Computed values

In experiments on AgI (phase not stated), the static permittivity is 7 (low temperature). r2SCAN+rVV10 predicts that AgI (space group P63/mmc) has a static dielectric constant κ of 17.8.

r2SCAN+U+rVV10 predicts that CsCoFeO4 (space group I-4) has an E_form of -1.37 eV atom⁻¹.